Simulation summary

Task: estimate the HSE result for orthorhombic As2O5.
Answer: unit cell volume 341.6 Å³ and number of formula units Z 4

Task: estimate the PBE+D3(BJ) result for W3VS8 (space group Pmm2).
Answer: cell volume V 205.2 Å³ and number of formula units Z 1

Q: What does rev-vdW-DF2 give for Pb3As2O8 (space group C2/m, No. 12) (remark: doubtful: it relaxed to a cell whose proportions differ from the given one's by over 8%)?
A: The unit cell volume is 395.0 Å³ and the number of formula units Z is 2.

Task: estimate the r²SCAN result for ZrTi2N3 (space group Immm, No. 71).
Answer: unit cell volume 125.0 Å³, number of formula units Z 2 and volume per atom 10.42 Å³

Q: What does r2SCAN+rVV10 give for Bi2In3S7 (space group Cmc21, No. 36)?
A: The conventional cell volume (48 atoms) is 1177 Å³.

Q: What does r²SCAN give for DyAuSi (space group P63mc, No. 186)?
A: The unit cell volume is 122.6 Å³ and the number of atoms in the cell is 6.

Task: estimate the r²SCAN result for Ti3MoC4 (space group C2/m).
Answer: unit-cell volume (Z = 2) 162.0 Å³

Task: estimate the r²SCAN result for PbTi(PO4)2 (space group C2/c).
Answer: unit cell volume 640.8 Å³ and number of formula units Z 4

Task: estimate the HSE12s result for NaLaHf2O6 (space group R3, No. 146).
Answer: unit cell volume (hexagonal axes) 396.4 Å³ and number of atoms in the cell 30

Task: estimate the GGA-PBEsol result for ScSe (space group P63/mmc, No. 194).
Answer: unit-cell volume 235.9 Å³ and number of formula units Z 6

Task: estimate the rev-vdW-DF2 result for HgSbAs (space group R3m, No. 160).
Answer: cell volume V (hexagonal axes) 266.6 Å³ and number of formula units Z 3

Q: What does revTPSS give for VWRhPt (space group Pmmm, No. 47)?
A: The cell volume (4 atoms) is 56.27 Å³.